CaCO₃(101̄4) (R3̄c) with an Y₂BiO₂(001) (I4/mmm) overlayer by r²SCAN+rVV10 with HSE06 band edges (remark: this method failed a lab check: a barrier's change between two metals on one substrate) → Schottky barrier Φn 1.45 eV, Schottky barrier Φp 5.68 eV
orthorhombic-I HfO2 [Pbca], interstitial H by HSE06 → trap level Et − Ev (1+/1-) 4.29 eV, trap depth Ec − Et (1+/1-) 1.68 eV
Cd3ZnO4 [P-43m] by r2SCAN (remark: may be too low, without LO-TO splitting) → largest phonon frequency in the Brillouin zone 509 cm⁻¹
monoclinic MgZr₄Co₂In₄ [P2/m] by r2SCAN → average volume per atom 20.3 Å^3/atom